Computed values

Crystal; Space group; Case; Theory; Harmonic heat capacity at 298 K by a learned potential [J/(mol K)]
triclinic TiSnF6; P1; -; a learned potential, harmonic, at constant volume, on a structure that the potential relaxed and DFT didn't; 166.4
monoclinic GeTeSe4; P2_1/m; -; PET-MAD, harmonic, at constant volume, on a structure that the potential relaxed and DFT didn't; 143.4
MoSi15C16; I-43m; element: Mo; a learned potential, harmonic, at constant volume, on a structure that the potential relaxed and DFT didn't; 435
Ti4WC5; R-3m; element: W; a learned potential, harmonic, at constant volume, without any electrons' part, on a structure that the potential relaxed and DFT didn't; 170
monoclinic Lu2MoO6; C2/c; -; a learned potential, harmonic, at constant volume, without any electrons' part, on a structure that the potential relaxed and DFT didn't; 170.1
Nb2PdSn2; Pbcm; -; PET-MAD, harmonic, at constant volume, on a structure that the potential relaxed and DFT didn't; 119.5
orthorhombic Ba6Pt2TlBi; Amm2; -; a learned potential, harmonic, at constant volume, without any electrons' part, on a structure that the potential relaxed and DFT didn't; 247
tetragonal SrTiCu; I4/mmm; -; PET-OMat, harmonic, at constant volume, on a structure that the potential relaxed and DFT didn't; 71.4
tetragonal MgZnO2; P4/nmm; -; a learned potential, harmonic, at constant volume, on a structure that the potential relaxed and DFT didn't; 78.0
orthorhombic Ca3As2F4; C222_1; -; a learned potential, harmonic, at constant volume, without any electrons' part, on a structure that the potential relaxed and DFT didn't; 201.6
Ta4Si3; I4/mcm; -; PET-MAD, harmonic, at constant volume, on a structure that the potential relaxed and DFT didn't; 156.1
Zr30BeIn4CBi18; P31m; element: C; a learned potential, harmonic, at constant volume, without any electrons' part, on a structure that the potential relaxed and DFT didn't; 1280
chalcopyrite MgGeAs2; -; -; a learned potential, harmonic, at constant volume, without any electrons' part, on a structure that the potential relaxed and DFT didn't; 91.6
orthorhombic Sr4ZnO5; Pca2_1; -; PET-MAD, harmonic, at constant volume, on a structure that the potential relaxed and DFT didn't; 219
monoclinic Lu2RuO5; C2/m; -; PET-OMat, harmonic, at constant volume, on a structure that the potential relaxed and DFT didn't; 157.6
tetragonal Eu3Dy2Si3; P4/mbm; -; PET-OMat, harmonic, at constant volume, on a structure that the potential relaxed and DFT didn't; 191.2
monoclinic Ba2MnF7; C2/c; -; PET-OMat, harmonic, at constant volume, on a structure that the potential relaxed and DFT didn't; 222
orthorhombic Hf2B2O7; Pnma; -; a learned potential, harmonic, at constant volume, without any electrons' part, on a structure that the potential relaxed and DFT didn't; 167
triclinic HfSbPS6; P-1; -; PET-MAD, harmonic, at constant volume, on a structure that the potential relaxed and DFT didn't; 198.9
orthorhombic Ge5Te3; Cmcm; -; PET-MAD, harmonic, at constant volume, on a structure that the potential relaxed and DFT didn't; 188.8
monoclinic Mo4Te3; P2_1/m; -; PET-MAD, harmonic, at constant volume, on a structure that the potential relaxed and DFT didn't; 168.0
tetragonal Mo4TcSiB2; I4/mcm; -; a learned potential, harmonic, at constant volume, without any electrons' part, on a structure that the potential relaxed and DFT didn't; 166.4
tetragonal IrAg; P4/nmm; -; PET-MAD, harmonic, at constant volume, on a structure that the potential relaxed and DFT didn't; 48.4
MgInN; Imma; -; PET-MAD, harmonic, at constant volume, on a structure that the potential relaxed and DFT didn't; 61.5